Simulation summary

We ran r2SCAN+rVV10 on P42/mnm IrO2(100) on C2221 Y3TaO7(100) (remark: this method failed a lab check: work of separation) and found that its work of separation per unit area is 1.29 J/m2.
We ran r2SCAN+rVV10 on P-3m1 BaMg2Sb2(0001) on F-43m ZnTe(111)A, fit 3 and found that its work of separation per unit area is 0.630 J/m2, its shortest distance across the interface is 2.64 Å and its interface dipole is -0.806 eV.
When Xe (111) deposited on AgScSe2 (10-10) is calculated with r2SCAN+rVV10, the work of separation per unit area is 0.184 J/m2, the shortest distance across the interface is 3.59 Å and the interface dipole is -0.481 eV.
We ran r2SCAN+rVV10 on Fm-3m NaBr(110) on I-42d AgInSe2(110) and found that its work of separation per unit area is 0.535 J/m2, its shortest distance across the interface is 2.73 Å and its interface dipole is -0.876 eV.
When CuInO2 (01-12) deposited on FeAs2 (010) is calculated with r2SCAN+rVV10, the work of separation per unit area is 0.74 J/m2, the shortest distance across the interface is 1.85 Å and the interface dipole is -0.77 eV.
When Al (100) deposited on Hf3AlN (001), lattice match 2 is calculated with r2SCAN+rVV10, the work of separation per unit area is 2.89 J/m2, the shortest distance across the interface is 2.65 Å and the contact potential difference Φ(Al) − Φ(Hf3AlN) is 0.266 eV.
We ran r2SCAN+rVV10 on P6322 BaAl2O4(0001) on P63mc AlN(10-10) and found that its work of separation per unit area is 2.81 J/m2, its shortest distance across the interface is 1.79 Å and its interface dipole is -0.606 eV.
We ran r2SCAN+rVV10 on VTc (110) deposited on CuBS2 (101) (remark: this method failed a lab check: work of separation) and found that its work of separation per unit area is 2.62 J/m2.
When Nb5Te4 (110) deposited on GeSe (100) is calculated with r2SCAN+rVV10 (remark: this method failed a lab check: work of separation), the work of separation per unit area is 0.40 J/m2.
We ran r2SCAN+rVV10 on Immm LiC(011) on Pca21 ZrO2(100) and found that its work of separation per unit area is 1.13 J/m2, its shortest distance across the interface is 1.81 Å and its interface dipole is -1.53 eV.
We ran r2SCAN+rVV10 on Hf(0001) on Ti2N(111) (anti-rutile structure) and found that its interface separation energy is 3.55 J/m2, its Wad (capped at 2γ_metal) is 3.55 J/m2, its contact angle is 50.4 deg and its interfacial spacing d is 2.28 Å.
When Fm-3m TaN(100) on F-43m BN(110) is calculated with r2SCAN+rVV10 (remark: this method failed a lab check: work of separation), the work of separation per unit area is 1.74 J/m2.
We ran r2SCAN+rVV10 on Im-3m Nb(110) on Pm-3m PrHg(110), fit 2 and found that its work of separation per unit area is 2.62 J/m2, its shortest distance across the interface is 2.81 Å and its contact potential difference Φ(Nb) − Φ(PrHg) is 1.36 eV.
We ran r2SCAN+rVV10 on SrTa2O6 (100) deposited on orthorhombic CaSnO3 (001) and found that its work of separation per unit area is 2.61 J/m2, its shortest distance across the interface is 2.05 Å and its interface dipole is 0.317 eV.
We ran r2SCAN+rVV10 on P42/mcm AgTaF6(001) on R-3m B(01-12) and found that its work of separation per unit area is 1.34 J/m2, its shortest distance across the interface is 1.45 Å and its interface dipole is -0.64 eV.
We ran r2SCAN+rVV10 on CaHI (001) deposited on CaMg2Sb2 (0001) and found that its work of separation per unit area is 0.261 J/m2, its shortest distance across the interface is 3.15 Å and its interface dipole is -0.584 eV.
When HoS (100) deposited on fcc Co (100) is calculated with r2SCAN+rVV10, the work of separation per unit area is 2.06 J/m2, the shortest distance across the interface is 2.50 Å and the contact potential difference Φ(HoS) − Φ(Co) is -2.11 eV.
When the Ir (001)/tetragonal zirconia-type HfO2 (001) interface is calculated with r2SCAN+rVV10 (remark: this method failed a lab check: a work of adhesion's change between two substrates), the interface separation energy is 1.82 J/m2, the Wad (capped at 2γ_metal) is 1.82 J/m2 and the contact angle is 119 deg.
We ran r2SCAN+rVV10 on I4/m Ta4N5(100) on Fm-3m SrS(100), fit 2 (remark: this method failed a lab check: work of separation) and found that its work of separation per unit area is 1.13 J/m2.
When Co2MnGe (110) deposited on YScO3 (001) is calculated with r2SCAN+rVV10 (remark: this method failed a lab check: work of separation), the work of separation per unit area is 1.80 J/m2.
We ran r2SCAN+rVV10 on ZnSnF6 (11-20) deposited on MgF2 (100) and found that its work of separation per unit area is 0.909 J/m2, its shortest distance across the interface is 1.97 Å and its interface dipole is 0.557 eV.
When the Fe (110)/polar orthorhombic hafnia-type ZrO2 (110) interface is calculated with r2SCAN+rVV10 (remark: this method failed a lab check: a work of adhesion's change between two substrates), the interface separation energy is 1.68 J/m2, the Wad (capped at 2γ_metal) is 1.68 J/m2 and the contact angle is 114 deg. When Fe on ZrO2 is measured, the work of adhesion is 1.37 J/m² (liquid metal, in Ar + H2, sessile drop contact angle).
We ran r2SCAN+rVV10 on SrGa2Te4 (010) deposited on La2O2S (0001) and found that its work of separation per unit area is 0.46 J/m2, its shortest distance across the interface is 2.33 Å and its interface dipole is -0.03 eV.
When MoSi2 (001) deposited on GaF3 (01-12) is calculated with r2SCAN+rVV10 (remark: this method failed a lab check: work of separation), the work of separation per unit area is 0.933 J/m2.
We ran r2SCAN+rVV10 on La2O2Se (01-11) deposited on BaSnO3 (100) and found that its work of separation per unit area is 1.69 J/m2, its shortest distance across the interface is 2.10 Å and its interface dipole is -0.460 eV.
When LaScO3 (100) deposited on SiGe (110) is calculated with r2SCAN+rVV10, the work of separation per unit area is 1.88 J/m2, the shortest distance across the interface is 1.70 Å and the interface dipole is -2.02 eV.
We ran r2SCAN+rVV10 on C2/c Ta2O5(110) on P42/mnm SnO2(100), fit 3 and found that its work of separation per unit area is 1.04 J/m2, its shortest distance across the interface is 2.00 Å and its interface dipole is -0.825 eV.
We ran r2SCAN+rVV10 on TiGe2 (001) deposited on CaSe (100) (remark: this method failed a lab check: work of separation) and found that its work of separation per unit area is 0.882 J/m2.
When ZrRu (111) deposited on Mg4Nb2O9 (0001) is calculated with r2SCAN+rVV10 (remark: this method failed a lab check: work of separation), the work of separation per unit area is 1.78 J/m2.
When Ca3PN (110) deposited on CdTe (110) is calculated with r2SCAN+rVV10, the work of separation per unit area is 1.10 J/m2, the shortest distance across the interface is 2.23 Å and the interface dipole is -2.17 eV.
We ran r2SCAN+rVV10 on Pbcn Mo2C(010) on C2/m ZnV2O6(001) (remark: this method failed a lab check: work of separation) and found that its work of separation per unit area is 2.23 J/m2.
We ran r2SCAN+rVV10 on Cr(110) on Al-ended Ti3AlC2(0001) (312 MAX structure) and found that its interface separation energy is 3.47 J/m2 and its interfacial spacing d is 2.15 Å.